Calculated properties

tetragonal CsAg2Zn2AsTe2 (P-4m2); r2SCAN+rVV10; unit cell volume (Z = 1) 212.8 Å³
monoclinic W3VO8 (C2/m); DFT (PBEsol); volume of the unit cell (Z = 2) 256.3 Å³
rhombohedral Ag3AuSe2 (R-3m); HSE06 hybrid DFT; unit cell volume (hexagonal axes, 18 atoms) 541.4 Å³
tetragonal Cs2AgBiI6 (I4/m); r2SCAN+rVV10; conventional cell volume (20 atoms) 856.8 Å³
orthorhombic KSrGeP2 (Fmmm); r2SCAN meta-GGA; cell volume 1148 Å³; number of formula units Z 8
tetragonal BaZnBiF (P4/nmm); SCAN+rVV10; conventional cell volume 194.6 Å³; number of formula units Z 2
tetragonal ZrAuGe2 (P4/nmm); HSE06 hybrid DFT; cell volume 144.1 Å³; number of formula units Z 2
Ti2FePdSb2 (I-42d); HSE06 hybrid DFT; conventional cell volume 427.5 Å³; number of formula units Z 4; volume per atom 17.81 Å³
rhombohedral AgBiSTe (R3m); PET-OMAD-S (machine-learned potential); conventional cell volume (hexagonal axes, Z = 3) 293.7 Å³; volume per atom 24.48 Å³
monoclinic Sc2InY2N5 (C2/m); vdW-DF-cx; conventional cell volume (Z = 2) 256.5 Å³
tetragonal Au3Ag2 (P4/mmm); PET-OMat-S (machine-learned potential); cell volume V 180.1 Å³; number of atoms in the cell 10; volume per atom 18.01 Å³
Zn6S3Se2Te (P3m1); PET-MAD-S 1.6 (machine-learned potential); unit cell volume 264.7 Å³; number of formula units Z 1
cubic Mg3CdGe2 (Pn-3m); PET-OMat-S (machine-learned potential); volume of the conventional unit cell 270.7 Å³; number of formula units Z 2
cubic perovskite CsMgF3; r2SCAN+D3(BJ)-ATM; conventional cell volume (5 atoms) 73.10 Å³
monoclinic AuRhTe4 (C2/m); r2SCAN+rVV10; volume of the conventional unit cell (Z = 2) 304.3 Å³; volume per atom 25.36 Å³
monoclinic LiLa2MnO6 (P2_1/c); r2SCAN+U; cell volume (Z = 2) 229.2 Å³; volume per atom 11.46 Å³
cubic (NH4)2Te (Fm-3m); r2SCAN+D4; unit cell volume 579.0 Å³; number of atoms in the cell 44
α-WC; MACE-MPA-0 (a learned potential that was trained on PBE), at its own relaxed structure and not DFT's; volume of the unit cell (2 atoms) 20.46 Å³; volume per atom 10.23 Å³
orthorhombic Mn5PdPt4 (Pmmm); r2SCAN meta-GGA; cell volume V 146.9 Å³; number of formula units Z 1
trigonal TiIn3Al4N8 (P3m1); r2SCAN meta-GGA; cell volume (Z = 1) 201.7 Å³
MgZn3Te4 (R3m); DFT (PBEsol); unit-cell volume (hexagonal axes, 24 atoms) 700.6 Å³
Ca2BiSb2 (Immm); r2SCAN meta-GGA; volume of the conventional unit cell (10 atoms) 304.8 Å³; volume per atom 30.48 Å³
monoclinic NaSmP2S6 (P2_1/c); RPBE; unit cell volume (Z = 4) 990.8 Å³
sphalerite ZnSe; TM; unit cell volume 178.5 Å³; number of atoms in the cell 8
tetragonal Zr4CuNi (I422); HISS; unit cell volume (12 atoms) 225.5 Å³
hexagonal Ti6Zn2As (P-62m); DFT (PBEsol); unit-cell volume (Z = 1) 142.6 Å³
orthorhombic Ba2AlP2 (Cmc2_1); r2SCAN meta-GGA; unit cell volume 612.9 Å³; number of atoms in the cell 20; volume per atom 30.65 Å³
monoclinic Sc2Te3 (C2/c); DFT (PBEsol); cell volume (Z = 4) 574.1 Å³
tetragonal ordered Ta0.5Nb0.5Mo3 (P4/mmm); r2SCAN meta-GGA; cell volume (8 atoms) 128.8 Å³
La3Ru2 (R-3c); r2SCAN meta-GGA; conventional cell volume (hexagonal axes, 30 atoms) 856.8 Å³; volume per atom 28.56 Å³
cubic YTh3P4 (Pm-3m); r2SCAN meta-GGA; cell volume (8 atoms) 198.4 Å³
orthorhombic Nb3WIr2Pt6 (Pmm2); r2SCAN meta-GGA; conventional cell volume (12 atoms) 185.8 Å³; volume per atom 15.48 Å³